Calculated properties

BaLaAuTe3 (Pnma) was studied in r2SCAN+rVV10, where its electric field gradient (EFG) V_zz at barium nuclei equals 2.36 ×10²¹ V/m², its asymmetry parameter η of the Ba EFG tensor equals 0.74, its absolute value of the nuclear quadrupole coupling constant of barium equals 13.4 MHz, its highest NQR transition frequency for Ba equals 7.31 MHz, its electric field gradient (EFG) V_zz at lanthanum nuclei equals 4.39 ×10²¹ V/m² and its asymmetry parameter η of the La EFG tensor equals 0.60. Holes in the valence band of O₄SnZr (C2/c) was studied in r2SCAN + spin-orbit coupling, where its largest ratio of power factor to scattering time at 300 K equals 11 ×10¹⁰ W/(m K² s), its largest ratio of power factor to scattering time at 600 K equals 32 ×10¹⁰ W/(m K² s) and its largest ratio of power factor to scattering time at 900 K equals 42 ×10¹⁰ W/(m K² s). Within DFT-r2SCAN, ordered Ga₀.₅Al₀.₅I₂ (Pna2₁) is found to have an E_f of -0.65 eV atom⁻¹. Hg₈Pu (I4/mmm) was studied in DFT-r2SCAN, where its mass density equals 13.61 g/cm3, its formation energy ΔE_cp relative to the most competing phases equals -12 meV/atom, its E_coh per atom equals 0.92 eV atom⁻¹ and its Fermi-level density of states equals 0.61 per eV per atom.